Calculated properties

Task: estimate the PBEsol result for VTiSiC$_3$ [P3m1] (under 3 GPa pressure).
Answer: lowest optical phonon frequency at Γ (imaginary shown as negative) 93.79 cm^-1

Q: What does r²SCAN give for Sr$_2$PdPt$_3$Zn$_4$ [P-4m2]?
A: The Fermi-level density of states g(E$_F$) in the presence of SOC is 0.31 per eV per atom.

Q: What does r²SCAN give for Sr$_3$AlGe$_3$ [C2/m]?
A: The unscreened free-carrier plasma energy ħω_p is 1.52 eV, the minimum unscreened plasma energy over polarizations is 1.16 eV, the energy of the lowest plasmon mode is 12.42 eV, the solar absorptance of an opaque sample is 56 %, the T$_{lum}$ (film thickness 10 nm) is 28 % and the bandwidth of hyperbolic dispersion is 0.00 eV.

Task: estimate the HSE06 result for Sc$_3$Pu(BO$_3$)$_4$ [C2].
Answer: computed band gap 3.60 eV

Q: What does r²SCAN give for ScIrGa$_2$ [P2$_1$/m]?
A: The Re(ε) at 633 nm is -4.7 and the imaginary part of the dielectric function at 633 nm is 17.

Q: What does r²SCAN+rVV10 give for beta-MgC$_2$O$_4$·2H$_2$O [Fddd]?
A: The mean atoms-in-molecules (AIM) basin volume for Mg is 4.6 Å³, the mean atoms-in-molecules (AIM) basin volume for H is 1.8 Å³, the mean atoms-in-molecules (AIM) basin volume for C is 5.5 Å³ and the mean atoms-in-molecules (AIM) basin volume for O is 17.2 Å³.

Q: What does r²SCAN give for Sc$_3$RuGa$_3$ [C2/m]?
A: The resistivity × MFP, worst axis is 72.2 ×10⁻¹⁶ Ω m².

Task: estimate the r²SCAN result for Rh5Ir6Zn [Immm].
Answer: rhodium 4d density of states at the Fermi energy per eV per rhodium atom 1.19, iridium 5d density of states at the Fermi energy per eV per iridium atom 1.02 and zinc 3d density of states at the Fermi energy per eV per zinc atom 0.033